First-principles data

NiPTa in Pnma, (100) slab, d_slab = 6.0 Å by PBEsol+DMFT → γ 5.400 mJ/(mol K²)
ErO2Rb in R-3m by r²SCAN → constant-volume heat capacity at 50 K 23.6 J/(mol K), constant-volume heat capacity at 100 K 47.6 J/(mol K), constant-volume heat capacity at 200 K 75.6 J/(mol K), constant-volume heat capacity at 298 K 86.8 J/(mol K), constant-volume heat capacity at 600 K 96.0 J/(mol K), constant-volume heat capacity at 1000 K 98.4 J/(mol K)
GeLa in Pnma by PBEsol, quasi-harmonic to first order, at constant pressure, with the electrons' part, if any → isobaric heat capacity Cp at 300 K (PBEsol) 50.4 J/(mol K)
ordered TiTe0.5Se0.5 in P2_1/c by r²SCAN → E_above_hull 38 meV atom⁻¹, cohesive energy (E_coh) 4.55 eV/atom, electronic DOS g(EF) 0.56 per eV per atom, Sommerfeld parameter γ from the bare DOS at EF 2.66 mJ/(mol K²), ρ 6.21 g/cm³, ΔHf (incl. SOC) -1.008 eV/atom
Ag2PtY3 in P-3m1 by r²SCAN → E_above_hull 14 meV atom⁻¹, cohesive energy (E_coh) 4.62 eV/atom, electronic DOS g(EF) 0.49 per eV per atom, Sommerfeld parameter γ from the bare DOS at EF 6.96 mJ/(mol K²), ρ 8.25 g/cm³, ΔHf (incl. SOC) -0.656 eV/atom
amorphous Zr–Ir–N (50 at.% Zr, 10 at.% Ir and 40 at.% N) by r²SCAN (remark: a learned potential made the glass) → S_vib at T = 300 K 3.05 k_B per atom, phonon zero-point energy 52.4 meV atom⁻¹
Pt3Si in Pnma by r²SCAN → E_above_hull 45 meV atom⁻¹, cohesive energy (E_coh) 5.96 eV/atom, electronic DOS g(EF) 0.23 per eV per atom, Sommerfeld parameter γ from the bare DOS at EF 2.16 mJ/(mol K²), ρ 17.16 g/cm³, ΔHf (incl. SOC) -0.490 eV/atom [lab value: density 17.19 g/cm³ (β, CFe3 type); Pt3Si (phase not stated): formation enthalpy -211 kJ/mol (298 K)]
CuNb2Sb3 in P-4m2, +0.75% uniaxial strain along [001] by PBEsol+DMFT → γ 10.638 mJ/(mol K²)
FeGe4Ni15 in P4/mmm by r²SCAN → E_above_hull 7 meV atom⁻¹, cohesive energy (E_coh) 4.71 eV/atom, electronic DOS g(EF) 0.46 per eV per atom, Sommerfeld parameter γ from the bare DOS at EF 21.8 mJ/(mol K²), ρ 9.26 g/cm³
In5MgPt in P4/mmm by r²SCAN → E_above_hull 82 meV atom⁻¹, cohesive energy (E_coh) 3.01 eV/atom, electronic DOS g(EF) 0.41 per eV per atom, Sommerfeld parameter γ from the bare DOS at EF 6.72 mJ/(mol K²), ρ 8.11 g/cm³, ΔHf (incl. SOC) -0.231 eV/atom
Ir2Mg5 in P6_3/mmc by r²SCAN → E_above_hull 8 meV atom⁻¹, cohesive energy (E_coh) 3.61 eV/atom, electronic DOS g(EF) 0.38 per eV per atom, Sommerfeld parameter γ from the bare DOS at EF 6.30 mJ/(mol K²), ρ 6.67 g/cm³, ΔHf (incl. SOC) -0.331 eV/atom
TiRhPdZn in F-43m by r²SCAN → E_above_hull 55 meV atom⁻¹, cohesive energy (E_coh) 4.61 eV/atom, electronic DOS g(EF) 0.78 per eV per atom, Sommerfeld parameter γ from the bare DOS at EF 7.32 mJ/(mol K²), ρ 9.39 g/cm³
BaCrHfO6 in P-1 by PET-MAD, harmonic, at constant volume, on a structure that the potential relaxed and DFT didn't → constant-volume heat capacity CV at 298 K (MLIP, harmonic approximation) 169.2 J/(mol K)
Mn2Pt9Sb in P4/mmm by r²SCAN → E_above_hull 32 meV atom⁻¹, cohesive energy (E_coh) 5.42 eV/atom, electronic DOS g(EF) 0.71 per eV per atom, Sommerfeld parameter γ from the bare DOS at EF 20.0 mJ/(mol K²), ρ 17.71 g/cm³, ΔHf (incl. SOC) -0.377 eV/atom
PdSi2Sr2 in C2/m by r²SCAN → E_above_hull 66 meV atom⁻¹, cohesive energy (E_coh) 4.04 eV/atom, electronic DOS g(EF) 0.54 per eV per atom, Sommerfeld parameter γ from the bare DOS at EF 6.40 mJ/(mol K²), ρ 4.47 g/cm³
CaCu2Ga3 in P6/mmm by GGA-PBEsol → softest optical mode frequency at q = 0 (negative if unstable) 67.29 cm-1, mean coefficient of linear thermal expansion at T = 300 K 18.72 10⁻⁶/K, in-plane (⊥ c) coefficient of linear thermal expansion at 300 K 20.64 10⁻⁶/K, linear thermal expansion coefficient parallel to the c axis at 300 K 14.89 10⁻⁶/K, Grüneisen coefficient at a temperature of 300 K 1.956, isobaric heat capacity at 300 K 148.92 J/(mol K)